Computed values

## Ba$_2$NdAlO$_5$ (P2$_1$)
r²SCAN results
O 2p orbital occupancy per atom: 5.2
VBM-referenced center of mass of the occupied O 2p partial DOS: -1.35 eV

## Ag$_2$GaBO$_4$ (I$\bar{4}$), Ni on the Ag site ($\mathrm{Ni_{Ag}}$) (site 2 of 2), 25% Ni
r²SCAN results
total magnetic moment per cell: 1.042 Bohr magnetons
maximum local spin moment: 1.060 Bohr magnetons